Calculated properties

| formula | space group | system | functional | remark | result |
|---|---|---|---|---|---|
| alpha-gallium(III) oxide | R-3c | substitutional thulium on the gallium site | r²SCAN with HSE06 band edges | - | no-phonon line energy for electron trapping by the defect in charge state +1 3.85 eV; E_rel (e⁻ capture at q = +1) 1.28 eV; average phonon energy for electron capture in charge state +1 53 meV; Huang–Rhys factor (lower bound) for electron capture in the +1 charge state 24.1; classical barrier for nonradiative electron capture in the +1 charge state 1.29 eV; vertical emission energy for radiative electron capture by the +1 state 2.57 eV |
| defect chalcopyrite ZnGa2Te4 | No. 82 | Te(Zn) | r²SCAN+rVV10 with HSE06 band edges | - | ZPL energy for hole capture by the -1 charge state 1.20 eV; relaxation energy E_rel (hole capture, initial charge -1) 0.52 eV; avg. phonon energy (h⁺ capture at q = -1) 11 meV; classical NMP hole-capture barrier (initial charge state -1) 0.22 eV; emission peak energy for radiative hole capture in charge state -1 0.68 eV; emission FWHM at 300 K for hole capture in charge state -1 0.39 eV |
| CaMg3SiN4 | No. 88 | Vac(N), crystallographic site 16f, atomic coordinates (0.1, 0.42, 0.45) | r²SCAN with HSE06 band edges | further charges may be stable | no-phonon line energy for electron trapping by the defect in charge state +2 2.66 eV; E_rel (e⁻ capture at q = +2) 0.86 eV; average phonon energy for electron capture in charge state +2 61 meV; Huang–Rhys factor (lower bound) for electron capture in the +2 charge state 14.2; classical barrier for nonradiative electron capture in the +2 charge state 0.93 eV; vertical emission energy for radiative electron capture by the +2 state 1.80 eV |
| Ca6SnO8 | No. 225 | O(i) | r²SCAN with HSE06 band edges | - | ZPL energy for hole capture by the -1 charge state 3.25 eV; relaxation energy E_rel (hole capture, initial charge -1) 2.24 eV; avg. phonon energy (h⁺ capture at q = -1) 35 meV; lower-bound Huang-Rhys factor for capture of a hole by the defect with charge -1 64.8; classical NMP hole-capture barrier (initial charge state -1) 0.11 eV; emission peak energy for radiative hole capture in charge state -1 1.01 eV |
| auric oxide (Au2O3) | Fdd2 | substitutional neodymium on the gold site | r²SCAN with HSE06 band edges | - | no-phonon line energy for electron trapping by the defect in charge state +1 2.24 eV; E_rel (e⁻ capture at q = +1) 0.21 eV; average phonon energy for electron capture in charge state +1 37 meV; Huang–Rhys factor (lower bound) for electron capture in the +1 charge state 5.7; classical barrier for nonradiative electron capture in the +1 charge state 4.85 eV; vertical emission energy for radiative electron capture by the +1 state 2.03 eV |
| LiCuO | No. 139 | Mn(Li) | r²SCAN with HSE06 band edges | - | ZPL energy for hole capture by the 0 charge state 1.73 eV; relaxation energy E_rel (hole capture, initial charge 0) 0.21 eV; avg. phonon energy (h⁺ capture at q = 0) 52 meV; lower-bound Huang-Rhys factor for capture of a hole by the defect with charge 0 4.0; classical NMP hole-capture barrier (initial charge state 0) 2.74 eV; emission peak energy for radiative hole capture in charge state 0 1.52 eV |
| Mg2SiSe4 | No. 62 | Se(i) | r²SCAN with HSE06 band edges | - | ZPL energy for hole capture by the -2 charge state 2.20 eV; relaxation energy E_rel (hole capture, initial charge -2) 0.67 eV; avg. phonon energy (h⁺ capture at q = -2) 21 meV; classical NMP hole-capture barrier (initial charge state -2) 0.89 eV; emission peak energy for radiative hole capture in charge state -2 1.54 eV; emission FWHM at 300 K for hole capture in charge state -2 0.45 eV |
| P2Te2O9 | No. 9 | S(O), position 4a, x/a = 0.48, y/b = 0.11, z/c = 0.39 | r²SCAN with HSE06 band edges | further charges may be stable | no-phonon line energy for electron trapping by the defect in charge state +2 3.02 eV; E_rel (e⁻ capture at q = +2) 2.25 eV; average phonon energy for electron capture in charge state +2 32 meV; Huang–Rhys factor (lower bound) for electron capture in the +2 charge state 70.9; classical barrier for nonradiative electron capture in the +2 charge state 0.06 eV |
| MgBeSn2P4 | I-4 | Sb on Sn's site, site 2b at 0 0 0.5 | r²SCAN with HSE06 band edges | - | ZPL energy for hole capture by the 0 charge state 1.51 eV; relaxation energy E_rel (hole capture, initial charge 0) 0.22 eV; avg. phonon energy (h⁺ capture at q = 0) 35 meV; lower-bound Huang-Rhys factor for capture of a hole by the defect with charge 0 6.1; classical NMP hole-capture barrier (initial charge state 0) 1.91 eV; emission peak energy for radiative hole capture in charge state 0 1.29 eV |
| AgAlO2 | No. 33 | Mg(Al) | r²SCAN with HSE06 band edges | further charges may be stable | no-phonon line energy for electron trapping by the defect in charge state 0 1.09 eV; E_rel (e⁻ capture at q = 0) 0.96 eV; average phonon energy for electron capture in charge state 0 50 meV; classical barrier for nonradiative electron capture in the 0 charge state 0.00 eV |
| Mg2Cd2TeSe3 | No. 5 | Li(Cd) | r²SCAN+rVV10 with HSE06 band edges | further charges may be stable | no-phonon line energy for electron trapping by the defect in charge state 0 1.61 eV; E_rel (e⁻ capture at q = 0) 0.54 eV; average phonon energy for electron capture in charge state 0 24 meV; Huang–Rhys factor (lower bound) for electron capture in the 0 charge state 22.1; classical barrier for nonradiative electron capture in the 0 charge state 0.54 eV; vertical emission energy for radiative electron capture by the 0 state 1.08 eV |
| LaSiBO5 | No. 144 | B(Si) | r²SCAN with HSE06 band edges | - | no-phonon line energy for electron trapping by the defect in charge state 0 5.65 eV; E_rel (e⁻ capture at q = 0) 1.54 eV; average phonon energy for electron capture in charge state 0 71 meV; Huang–Rhys factor (lower bound) for electron capture in the 0 charge state 21.7; classical barrier for nonradiative electron capture in the 0 charge state 2.75 eV; vertical emission energy for radiative electron capture by the 0 state 4.11 eV |